formula	symmetry	system	functional	result
Al2GeTe	#122	-	Boltzmann equation in r2SCAN+rVV10	relative coherence contribution to the lattice thermal conductivity at 300 K (BTE, r2SCAN) 0.67 %; r2SCAN Boltzmann-transport lattice thermal conductivity anisotropy (highest/lowest direction) at 300 K 1.08; minimum principal component of κ_ph(300 K) from the BTE at the r²SCAN level 21.66 W m-1 K-1; average phonon linewidth-to-frequency ratio at 300 K from the Boltzmann transport equation with r2SCAN 0.73 %; direction-averaged lattice thermal conductivity κ_L at 300 K from dispersion-corrected r2SCAN 22.8 W m-1 K-1
C7H14ClN10O6Sm	#2	-	r2SCAN+rVV10	effective electron mass at 9° to the [1−10] direction 8.8 m_0; effective electron mass at 7° to the [101] direction 22 m_0; effective electron mass at 15° to the [11−1] direction 40 m_0
IrSr3O6	#148	at 600 K	DFT-r2SCAN	frequency at 50% cumulative lattice thermal conductivity for 100 nm grains 51 cm⁻¹; frequency at 90% cumulative lattice thermal conductivity for 100 nm grains 139 cm⁻¹
CdPoI	#12	-	r2SCAN+rVV10	Cd–I nearest-neighbor distance 2.85 Å; Cd–Po nearest-neighbor distance 2.89 Å
Zr2Fe3Ge	P63/mmc	-	DFT-r2SCAN	root-mean-square displacement of zirconium along the c axis at 298 K 0.067 Å; rms thermal displacement of Zr atoms normal to the c axis at 298 K 0.066 Å; root-mean-square displacement of iron along the c axis at 298 K 0.064 Å; rms thermal displacement of Fe atoms normal to the c axis at 298 K 0.064 Å; root-mean-square displacement of germanium along the c axis at 298 K 0.064 Å; rms thermal displacement of Ge atoms normal to the c axis at 298 K 0.067 Å
AuCuO2	#194	-	DFT-r2SCAN	O NQCC (absolute value) 4.32 MHz; highest O NQR frequency 1.30 MHz
ZnPt2Mo	#123	-	DFT-r2SCAN	Mo quadrupolar asymmetry parameter η_Q 0.00; principal EFG component V_zz at the Zn site -1.47 ×10²¹ V/m²; Zn quadrupolar asymmetry parameter η_Q 0.00
GaInCuAgTe4	#82	substitutional Sn on the In site (Sn_In), in the growth that favours it most	r2SCAN+rVV10 with HSE06 band edges	defect formation energy at mid-gap 0.66 eV